Compound  Space group  Case  Method  Remark  Result  observed
Al3GdCaO7  P2_1  -  DFT-r2SCAN  -  formation energy relative to the convex hull 17 meV per atom; energy of cohesion 6.48 eV atom⁻¹; ρ 4.30 g/cm^3  -
gallium antimonate (GaSbO4)  P2_1/c  temperature: 300, mass of: Ga, mass: 121.8  Boltzmann equation in r2SCAN, with Ga's mass set to 121.8  -  orientation-averaged phonon thermal conductivity at room temperature from the Boltzmann transport equation using r²SCAN and a modified mass for one element 18.71 W/(m K); lattice thermal conductivity along the most conductive direction at room temperature (BTE, r2SCAN, atomic mass of one element changed) 25.19 W/(m K); κ_lat along the lowest-conductivity axis (T = 300 K, BTE, r²SCAN, mass of one atomic species changed) 15.27 W/(m K); κ_lat anisotropy ratio (max/min) at room temperature from the r2SCAN phonon BTE with mass substitution on a single element 1.65; direction-averaged κ_L at room temperature without isotope scattering (r2SCAN phonon BTE, modified atomic mass for one element) 19.00 W/(m K); mean relative phonon linewidth at room temperature (BTE, r2SCAN, one element's mass changed) 1.02 %  -
a-SiO2–B2O3–Li2O (85.1 mol% SiO2, 10.3 mol% B2O3, 4.6 mol% Li2O)  -  -  r2SCAN with HSE06's shift  a learned potential made the glass  calculated band gap energy by the Tauc method 7.798 eV; refractive index n at λ = 633 nm 1.483  -
Hf3Au4  I4/mmm  -  DFT-r2SCAN  -  compression modulus 161 GPa  -
P4/mbm Hf3Ge2(100) on Cmcm HfSi2(010)  -  -  r2SCAN+rVV10  -  W_sep 4.35 J/m²; shortest interatomic distance across the interface 2.48 angstrom; contact potential difference (CPD) -0.29 eV  -
Mg4As2O  I4/mmm  -  DFT-r2SCAN  -  formation energy -1.3 eV atom⁻¹  -
Ir6Ba7O19  C2/m  -  DFT-r2SCAN  -  magnetic moment per atom 0.0 Bohr magnetons per atom  -
RuInBa2O6  Fm-3m  -  DFT-r2SCAN  -  rigidity modulus 86.5 GPa; modulus of elasticity 219 GPa; lateral contraction ratio ν 0.27; ρ 7.02 g/cm^3; bulk modulus under hydrostatic loading 156 GPa; universal anisotropy factor A_U 0.01  -
Mn3Ta2Si  P6_3/mmc  -  DFT-r2SCAN  -  small-sphere absorption in water over the 400–700 nm range 12 μm²/μm³; small-sphere absorption in water over the 700–1350 nm range 3.7 μm²/μm³  -
yttrium monotelluride (YTe)  P-6m2  -  DFT-HSE06  -  density of states within about 0.2 eV of the Fermi energy 1.168 states/eV per atom; avg. Fermi velocity v_F 3.186 10⁵ m/s  -
cesium nitrate-II  -  -  DFT-r2SCAN  -  formation energy -1.1 eV atom⁻¹  formation enthalpy -494.2 kJ/mol (II, 298 K)
Sm-type yttrium  -  -  DFT-r2SCAN  -  formation energy 0.0 eV atom⁻¹  -
AgGeSbO5  C2/c  -  DFT-r2SCAN  -  electron polaron coupling constant α 1.49; conduction-band polaron binding energy 81 meV; electron polaron effective mass 0.41 m_e; hole Fröhlich parameter α_h 5.82; effective LO phonon energy ħω_LO 54 meV  -
Ga2Ca3Cl8  C2/m  -  r2SCAN+rVV10  -  hole density-of-states effective mass 8.4 m_e; 300 K effective density of valence-band states N_V 6.1e+20 per cm³; ΔE(VB1–VB2) 0.01 eV  -
CaAl2Si2-type Mg2BaAs2  -  Al at the Mg position (Al_Mg), growth conditions most conducive to defect formation  r2SCAN+rVV10 with HSE06 band edges  -  defect formation energy at mid-gap -0.14 eV  -
InCu2Gd2  P4/mbm  -  DFT-r2SCAN  -  shortest Cu–Cu bond length 2.52 angstrom; Gd–Cu nearest-neighbor distance 2.92 angstrom; Cu–In nearest-neighbor distance 2.99 angstrom  -